HSE06 predicts that AlInCaGe2 [#156] has a lowest ω_opt(Γ) (< 0 if imaginary) of 66.15 cm-1.
HSE06 predicts that PtLa2S [#166] (fixed La2PtSe cell) has a lowest ω_opt(Γ) (< 0 if imaginary) of 56.63 cm-1.
PBEsol gives Zn3AuZr4 [#123] a lowest ω_opt(Γ) (< 0 if imaginary) of 54.25 cm-1.
PET-OMat-S (machine-learned potential) gives IrPdGeSi [#99] a lowest ω_opt(Γ) (< 0 if imaginary) of -39.56 cm-1.
MACE-MPA-0 (machine-learned potential) predicts that InScO3 [Imma] (on the lattice of YScO3) has a lowest ω_opt(Γ) (< 0 if imaginary) of 43.71 cm-1.
MACE-MPA-0 (machine-learned potential) predicts that HgZnNi2Pt8 [#139] has a lowest ω_opt(Γ) (< 0 if imaginary) of 48.07 cm-1.
HSE06 predicts that Ag5Ca [#216] has a lowest ω_opt(Γ) (< 0 if imaginary) of 47.16 cm-1.
r2SCAN predicts that ZnNaSeH [#166] (biaxial ε∥ = -1.5%, (11-20) plane) has a lowest ω_opt(Γ) (< 0 if imaginary) of 52.36 cm-1, an average electronic part of the relative permittivity of 4.637 and an orientationally averaged refractive index in the long-wavelength limit of 2.153.
HSE06 gives RhTi2 [#139] (biaxial ε∥ = +0.5%, (100) plane) a lowest ω_opt(Γ) (< 0 if imaginary) of 174.2 cm-1.
PET-OMAD-S (machine-learned potential) gives SnMg2S3O [#8] ([001], [010] shear strain component = +1.8%) a lowest ω_opt(Γ) (< 0 if imaginary) of 78.06 cm-1.
WC gives Ag2PtPd3S6 [#164] (at p = 16 GPa) a lowest ω_opt(Γ) (< 0 if imaginary) of 89.22 cm-1.
PBEsol predicts that Ba2In2O5 (barium indate) [#46] has a lowest ω_opt(Γ) (< 0 if imaginary) of 78.25 cm-1.